LiNbOsSi (F4̄3m) was studied in DFT (PBEsol), where its volume of the conventional unit cell equals 217.8 Å³, its number of atoms in the cell equals 16 and its volume per atom equals 13.61 Å³.
Within DFT (LDA), SnZnSSe (R3m) is found to have a volume of the conventional unit cell (hexagonal axes, Z = 3) of 276.1 Å³.
Within DFT (PBEsol), NaFe₂As₂ (I4/mmm) is found to have a volume of the conventional unit cell (Z = 2) of 158.3 Å³ and a volume per atom of 15.83 Å³.
Within rev-vdW-DF2, HfRhCuSi₂ (I4̄m2) is found to have a volume of the conventional unit cell of 147.5 Å³ and a number of formula units Z of 2.
Ga₃Zr₈Si₅Te₈ (Pm) was studied in DFT (r2SCAN), where its volume of the conventional unit cell equals 561.4 Å³ and its number of formula units Z equals 1.
RuRhAgTi (F4̄3m) was studied in DFT (LDA), where its volume of the conventional unit cell (Z = 4) equals 228.3 Å³.
Within DFT (r2SCAN), Zr4Co3Cu (Pmm2) is found to have a volume of the conventional unit cell of 133.2 Å³ and a number of atoms in the cell of 8.
ZrPtS₂Se₂ (Pm) was studied in PET-MAD-S 1.6+D3(BJ) (machine-learned potential), where its volume of the conventional unit cell equals 133.0 Å³, its number of atoms in the cell equals 6 and its volume per atom equals 22.17 Å³.
Within rVV10, Sn₂Pt₂S₄TeSe₃ (Cm) is found to have a volume of the conventional unit cell (24 atoms) of 574.6 Å³.
Within DFT (PBEsol), brookite titania is found to have a volume of the conventional unit cell (Z = 8) of 256.0 Å³.
Cd₂AlPaO₆ (P2₁/c) was studied in DFT (r2SCAN), where its volume of the conventional unit cell (Z = 2) equals 241.4 Å³ and its volume per atom equals 12.07 Å³.
Within DFT (PBE), HfNb₂C₃ (C2/m) is found to have a volume of the conventional unit cell of 139.7 Å³, a number of atoms in the cell of 12 and a volume per atom of 11.64 Å³.
Fe₂MnGa (Fm3̄m) was studied in rVV10, where its volume of the conventional unit cell equals 186.6 Å³ and its number of formula units Z equals 4.
SZO (C2/c) was studied in SevenNet-l3i5 (machine-learned potential), where its volume of the conventional unit cell equals 641.6 Å³, its number of atoms in the cell equals 40 and its volume per atom equals 16.04 Å³.
Hf₂Mn₃Si (P6₃/mmc) was studied in DFT (r2SCAN), where its volume of the conventional unit cell (Z = 2) equals 180.6 Å³.
IrNTe (P2₁/c) was studied in DFT (r2SCAN), where its volume of the conventional unit cell (Z = 4) equals 187.0 Å³ and its volume per atom equals 15.58 Å³.
tantalum arsenide (I4₁md) was studied in DFT (r2SCAN), where its volume of the conventional unit cell (Z = 4) equals 139.0 Å³.
Ta₁₂FeOsRu₂ (Cm) was studied in DFT (PBEsol), where its volume of the conventional unit cell (Z = 2) equals 520.6 Å³.
Within DFT (r2SCAN), Sc₈S (P6̄2m) is found to have a volume of the conventional unit cell (9 atoms) of 205.2 Å³ and a volume per atom of 22.80 Å³.
LaAl₃C₃ (P6₃/mmc) was studied in DFT (r2SCAN), where its volume of the conventional unit cell (Z = 2) equals 188.1 Å³.
Within r2SCAN-L, Co₆N (P3̄1m) is found to have a volume of the conventional unit cell of 71.40 Å³ and a number of atoms in the cell of 7.
La2MoSTe4 (Pm) was studied in rev-vdW-DF2, where its volume of the conventional unit cell equals 230.9 Å³, its number of atoms in the cell equals 8 and its volume per atom equals 28.86 Å³.
Within DFT (PBEsol), In₃GaSbPAs₂ (Cm) is found to have a volume of the conventional unit cell of 440.2 Å³ and a number of formula units Z of 2.
Within PET-OMat-S (machine-learned potential), ordered BaSe₀.₅Te₀.₅ (R3m) is found to have a volume of the conventional unit cell (hexagonal axes) of 491.1 Å³ and a number of atoms in the cell of 12.
WAl₃ (P6₃/mmc) was studied in DFT (r2SCAN), where its volume of the conventional unit cell equals 119.8 Å³, its number of formula units Z equals 2 and its volume per atom equals 14.97 Å³.
NbWSe₄ (P6̄m2) was studied in rVV10, where its volume of the conventional unit cell (6 atoms) equals 132.8 Å³ and its volume per atom equals 22.14 Å³.
hexagonal tantalum diboride was studied in DFT (PBE), where its volume of the conventional unit cell (3 atoms) equals 27.68 Å³.
Within DFT (PBEsol), La₃NdTe₄Cl₄ (I4mm) is found to have a volume of the conventional unit cell (Z = 2) of 652.0 Å³ and a volume per atom of 27.17 Å³.
Ga2B3P5O20 (C2) was studied in DFT (r2SCAN), where its volume of the conventional unit cell (Z = 2) equals 722.4 Å³.
Within EAM (force field), Pd₃Ni (C2/c) is found to have a volume of the conventional unit cell (Z = 4) of 224.2 Å³.
Within PBE+D3(BJ), NbSnS₃Se (P3m1) is found to have a volume of the conventional unit cell of 127.2 Å³ and a number of atoms in the cell of 6.
Within B3LYP, Sn12Ge11TeO48 (P1) is found to have a volume of the conventional unit cell (72 atoms) of 800.6 Å³ and a volume per atom of 11.12 Å³.